## Ca11Al14O32 [C2]
hybrid DFT (HSE06) results
cell volume (Z = 2): 1729 Å³